{"formula": "Cs2Pb2AsP", "sg": "R3m, No. 160", "xc": "DFT-r2SCAN", "unit cell volume (hexagonal axes) [Å³]": 667.1, "number of formula units Z": 3, "volume per atom [Å³]": 37.06}
{"formula": "Rb2C6I", "sg": "P-3m1", "xc": "DFT-r2SCAN", "conventional cell volume [Å³]": 172.3, "number of atoms in the cell": 9}
{"formula": "MgTlO6I", "sg": "P312, No. 149", "xc": "DFT (LDA)", "volume of the conventional unit cell [Å³]": 106.0, "number of formula units Z": 1}
{"formula": "disodium trisulfide (Na2S3)", "sg": "Cm, No. 8", "xc": "r2SCAN+rVV10", "volume of the conventional unit cell (10 atoms) [Å³]": 218.5}
{"formula": "HgIn2Te3Se", "sg": "Cm, No. 8", "xc": "DFT-r2SCAN", "unit cell volume (14 atoms) [Å³]": 485.0}
{"formula": "MnZnO2", "sg": "P-6m2, No. 187", "xc": "MACE-MPA-0 (machine-learned potential)", "remark": "not the ground state", "unit cell volume [Å³]": 50.90, "number of atoms in the cell": 4}
{"formula": "tetragonal palladium monosulfide", "xc": "PET-OMat (a learned potential that was trained on PBE), at its own relaxed structure and not DFT's", "conventional cell volume [Å³]": 282.9, "number of atoms in the cell": 16}
{"formula": "YSc3AlN5", "sg": "Imm2, No. 44", "xc": "PET-MAD-S 1.6 (machine-learned potential)", "unit cell volume [Å³]": 229.6, "number of formula units Z": 2}
{"formula": "ST12 elemental silicon", "xc": "SevenNet-0 (machine-learned potential)", "unit-cell volume [Å³]": 221.8, "number of atoms in the cell": 12}
{"formula": "BaGd2Te3", "sg": "C2/m", "xc": "PET-OMat-S (machine-learned potential)", "cell volume V [Å³]": 415.8, "number of formula units Z": 2}
{"formula": "Cs2Mg(TeO3)2", "sg": "C2, No. 5", "xc": "r2SCAN+rVV10", "volume of the conventional unit cell (22 atoms) [Å³]": 528.0}
{"formula": "Sr2ScOsO6", "sg": "P4/mmm, No. 123", "xc": "DFT-r2SCAN", "unit cell volume (Z = 1) [Å³]": 128.6}
{"formula": "FeCo5", "sg": "Cmmm", "xc": "DFT-PBEsol", "cell volume (12 atoms) [Å³]": 126.8}
{"formula": "La2TiMnS6", "sg": "Fm-3m, No. 225", "xc": "DFT-PBEsol", "unit cell volume [Å³]": 776.5, "number of formula units Z": 4, "volume per atom [Å³]": 19.41}
{"formula": "PmAl3", "sg": "P63/mmc, No. 194", "xc": "DFT-r2SCAN", "volume of the conventional unit cell (8 atoms) [Å³]": 165.8}
{"formula": "NbRhPtCu", "sg": "I-4m2, No. 119", "xc": "DFT-HSE06", "unit cell volume [Å³]": 114.9, "number of formula units Z": 2}